Computed values

| Formula | Space group | Functional | Remark | Result |
|---|---|---|---|---|
| NbV8Mo | C2/m, No. 12 | MACE-MPA-0 (machine-learned potential) | - | cell volume (20 atoms) 282.8 Å³; volume per atom 14.14 Å³ |
| NdCrO3 | Pnma, No. 62 | DFT (r2SCAN) | - | cell volume 230.0 Å³; number of formula units Z 4 |
| CrPd2Au6 | C2/m, No. 12 | DFT-PBEsol | not the ground state | cell volume 289.9 Å³; number of formula units Z 2; volume per atom 16.11 Å³ |
| TiSiO4 | I-4m2, No. 119 | MACE-MPA-0 (machine-learned potential) | doubtful: the cell's symmetry or starting geometry may have kept it from a lower structure | cell volume 250.5 Å³; number of atoms in the cell 12 |
| corundum (Al2O3) | - | r2SCAN, at 300 K with vibrations | - | cell volume (hexagonal axes) 257.7 Å³; number of formula units Z 6 |
| LaVCrB6 | Imm2, No. 44 | DFT (r2SCAN) | - | cell volume 177.5 Å³; number of atoms in the cell 18 |
| Si | - | DFT-PBEsol | - | cell volume 160.6 Å³; number of atoms in the cell 8 |
| SrLa2PbO6 | R-3 | SevenNet-l3i5 (machine-learned potential) | - | cell volume (hexagonal axes, Z = 3) 515.1 Å³ |
| GaP | - | DFT-PBE | - | cell volume 170.5 Å³; number of formula units Z 4 |
| β-MnS | F-43m, No. 216 | revTPSS | - | cell volume (Z = 4) 165.1 Å³ |
| TlCdVO4 | R3, No. 146 | DFT (r2SCAN) | - | cell volume (hexagonal axes) 418.9 Å³; number of formula units Z 3 |
| CeCuSi | P63/mmc, No. 194 | MACE-MPA-0 (machine-learned potential) | - | cell volume 119.2 Å³; number of atoms in the cell 6; volume per atom 19.87 Å³ |
| Mg3CdZnS3Se2 | Cm, No. 8 | DFT-PBEsol | - | cell volume 471.0 Å³; number of atoms in the cell 20 |
| MgNi2Al | P63/mmc | MACE-MPA-0 (machine-learned potential) | - | cell volume 112.9 Å³; number of formula units Z 2; volume per atom 14.12 Å³ |
| ErPd3Zn2 | P63/mmc, No. 194 | DFT (r2SCAN) | - | cell volume 199.6 Å³; number of atoms in the cell 12; volume per atom 16.63 Å³ |
| TlCuTiTe3 | P21/m, No. 11 | DFT (r2SCAN) | - | cell volume 334.9 Å³; number of formula units Z 2; volume per atom 27.91 Å³ |
| SrTeWO6 | P3, No. 143 | DFT (r2SCAN) | - | cell volume 136.3 Å³; number of formula units Z 1 |
| (PCl3)(BrCl) | P1, No. 1 | HSE06+D3 | - | cell volume 190.9 Å³; number of atoms in the cell 6; volume per atom 31.81 Å³ |
| Ce5AmN6 | C2/m, No. 12 | DFT (r2SCAN) | - | cell volume 389.8 Å³; number of atoms in the cell 24; volume per atom 16.24 Å³ |
| Sr4SiGeO8 | Cmmm, No. 65 | N12 | - | cell volume 342.8 Å³; number of formula units Z 2 |
| Ca7Zn24GeO32 | P1 | B3LYP | - | cell volume (Z = 1) 860.8 Å³; volume per atom 13.45 Å³ |
| Cr2TiS4 | C2/m | DFT (r2SCAN) | - | cell volume 245.4 Å³; number of atoms in the cell 14; volume per atom 17.53 Å³ |
| Y5SnSe4 | I4/m, No. 87 | r2SCAN+rVV10 | - | cell volume (Z = 2) 499.4 Å³ |
| Hf3N | P6322, No. 182 | HSE12s | - | cell volume (8 atoms) 139.9 Å³ |